At the DFT (r2SCAN) level, O$_2$Pb (space group P2/m) shows a density of 8.96 g/cc, a formation energy ΔE$_{cp}$ relative to the most competing phases of 75 meV atom⁻¹ and an atomization energy per atom of 3.72 eV per atom. When O2Pb (P42/mnm) is measured, the cohesive energy is 232 kcal/mol. When O2Pb (plattnerite, P42/mnm) is measured, the density is 9.64 g/cm³.

According to hybrid DFT (HSE06), MnSiTe$_4$Tl$_2$ (space group I$\bar{4}$2m) has a density of 6.478 g/cc, a mean nearest-neighbor separation of 2.802 Å, a length of lattice vector a of 8.579 Å, a unit-cell parameter c of 6.981 Å and a mean distance d$_{avg}$ of the 2 nearest atoms from the Te site of 2.658 Å.

According to DFT (r2SCAN), Ru$_3$Y$_5$ (space group P4/mmm) has a density of 6.52 g/cc, a formation energy ΔE$_{cp}$ relative to the most competing phases of 7 meV atom⁻¹, an atomization energy per atom of 5.26 eV per atom and a D(E$_F$) of 0.49 per eV per atom.

According to r2SCAN+rVV10, In$_2$P$_2$Sr (space group P6$_3$/mmc) has a density of 4.83 g/cc, a formation energy ΔE$_{cp}$ relative to the most competing phases of -72 meV atom⁻¹ and an atomization energy per atom of 3.65 eV per atom.

According to DFT (r2SCAN), CSi$_3$ (space group P2/m) has a density of 2.933 g/cc, a mean nearest-neighbor separation of 1.924 Å, a length of lattice vector a of 5.624 Å, a unit-cell edge length b of 3.014 Å, a unit-cell parameter c of 6.433 Å and a ∠(a, c) of the conventional cell of 91.71 degrees.

At the DFT (r2SCAN) level, Ac3O4 (space group P-31m) shows a density of 8.69 g/cc, a formation energy ΔE$_{cp}$ relative to the most competing phases of 35 meV atom⁻¹ and an atomization energy per atom of 6.53 eV per atom.

At the r2SCAN+U level, HgMg$_2$Ni$_3$O$_6$ (space group R$\bar{3}$m) shows a density of 6.99 g/cc and a formation energy ΔE$_{cp}$ relative to the most competing phases of 27 meV atom⁻¹.

According to DFT (r2SCAN), ZrNb5C6 (space group C2/m) has a density of 7.55 g/cc, a formation energy ΔE$_{cp}$ relative to the most competing phases of 9 meV atom⁻¹, an atomization energy per atom of 7.66 eV per atom and a D(E$_F$) of 0.34 per eV per atom.